DFT results

r²SCAN run on La3ZnAl2 [P4/mmm] finished: PDOS(EF) of lanthanum 5d orbitals per eV per atom of La = 0.78, PDOS(EF) of lanthanum 4f orbitals per eV per atom of La = 0.11, PDOS(EF) of zinc 3d orbitals per eV per atom of Zn = 0.014, PDOS(EF) of aluminum 3p orbitals per eV per atom of Al = 0.44
r²SCAN run on orthorhombic Sr3Zn8In3 [Immm, #71] finished: PDOS(EF) of strontium 4d orbitals per eV per atom of Sr = 0.71, PDOS(EF) of zinc 3d orbitals per eV per atom of Zn = 0.007, PDOS(EF) of indium 5s orbitals per eV per atom of In = 0.057, PDOS(EF) of indium 5p orbitals per eV per atom of In = 0.40
r²SCAN run on hexagonal CsRb14Tl27 [P-62m, #189] finished: PDOS(EF) of thallium 6s orbitals per eV per atom of Tl = 0.062, PDOS(EF) of thallium 6p orbitals per eV per atom of Tl = 0.48
r²SCAN run on orthorhombic Fe2CoSi [Immm, #71] finished: PDOS(EF) of iron 3d orbitals per eV per atom of Fe = 0.43, PDOS(EF) of cobalt 3d orbitals per eV per atom of Co = 0.42, PDOS(EF) of silicon 3p orbitals per eV per atom of Si = 0.20
r²SCAN run on tetragonal YPd4Al8 [I4/mmm, #139] finished: PDOS(EF) of yttrium 4d orbitals per eV per atom of Y = 0.60, PDOS(EF) of palladium 4d orbitals per eV per atom of Pd = 0.17, PDOS(EF) of aluminum 3p orbitals per eV per atom of Al = 0.18
r²SCAN run on orthorhombic Y5IrAu2 [Pbam, #55] finished: PDOS(EF) of yttrium 4d orbitals per eV per atom of Y = 0.91, PDOS(EF) of iridium 5d orbitals per eV per atom of Ir = 0.11, PDOS(EF) of gold 5d orbitals per eV per atom of Au = 0.067
r²SCAN run on Y4AuInO [Cmcm] finished: PDOS(EF) of yttrium 4d orbitals per eV per atom of Y = 0.39, PDOS(EF) of gold 5d orbitals per eV per atom of Au = 0.041, PDOS(EF) of indium 5s orbitals per eV per atom of In = 0.005, PDOS(EF) of indium 5p orbitals per eV per atom of In = 0.17, PDOS(EF) of oxygen 2p orbitals per eV per atom of O = 0.014
r2SCAN+rVV10 run on monoclinic La4GePSe2 [P2/m, #10] finished: PDOS(EF) of lanthanum 5d orbitals per eV per atom of La = 0.40, PDOS(EF) of lanthanum 4f orbitals per eV per atom of La = 0.058, PDOS(EF) of germanium 4s orbitals per eV per atom of Ge = 0.001, PDOS(EF) of germanium 4p orbitals per eV per atom of Ge = 0.13, PDOS(EF) of phosphorus 3p orbitals per eV per atom of P = 0.048, PDOS(EF) of selenium 4p orbitals per eV per atom of Se = 0.047
r²SCAN run on cubic MgRhBi [F-43m, #216] finished: PDOS(EF) of rhodium 4d orbitals per eV per atom of Rh = 0.76, PDOS(EF) of bismuth 6s orbitals per eV per atom of Bi = 0.065, PDOS(EF) of bismuth 6p orbitals per eV per atom of Bi = 0.68
r²SCAN run on monoclinic Ca2Mg3Ni2 [C2/m, #12] finished: PDOS(EF) of calcium 3d orbitals per eV per atom of Ca = 0.49, PDOS(EF) of nickel 3d orbitals per eV per atom of Ni = 0.45
r²SCAN run on PdAg3Au8 [P-1] finished: PDOS(EF) of palladium 4d orbitals per eV per atom of Pd = 0.31, PDOS(EF) of silver 4d orbitals per eV per atom of Ag = 0.045, PDOS(EF) of gold 5d orbitals per eV per atom of Au = 0.081
r²SCAN run on rhombohedral Y2Rh3Pt [R-3m, #166] finished: PDOS(EF) of yttrium 4d orbitals per eV per atom of Y = 0.51, PDOS(EF) of rhodium 4d orbitals per eV per atom of Rh = 0.65, PDOS(EF) of platinum 5d orbitals per eV per atom of Pt = 0.41
r²SCAN run on rhombohedral ordered ScHf0.5Zr0.5 [R3m, #160] finished: PDOS(EF) of scandium 3d orbitals per eV per atom of Sc = 0.77, PDOS(EF) of hafnium 5d orbitals per eV per atom of Hf = 0.98, PDOS(EF) of zirconium 4d orbitals per eV per atom of Zr = 1.34
r²SCAN run on Bf-TiB finished: PDOS(EF) of titanium 3d orbitals per eV per atom of Ti = 0.82, PDOS(EF) of boron 2p orbitals per eV per atom of B = 0.074
r²SCAN run on orthorhombic CaLaZn4 [Imm2, #44] finished: PDOS(EF) of calcium 3d orbitals per eV per atom of Ca = 0.69, PDOS(EF) of lanthanum 5d orbitals per eV per atom of La = 1.43, PDOS(EF) of lanthanum 4f orbitals per eV per atom of La = 0.17, PDOS(EF) of zinc 3d orbitals per eV per atom of Zn = 0.009
r²SCAN run on orthorhombic Mg5Sn2 [Cmcm, #63] finished: PDOS(EF) of tin 5s orbitals per eV per atom of Sn = 0.022, PDOS(EF) of tin 5p orbitals per eV per atom of Sn = 0.67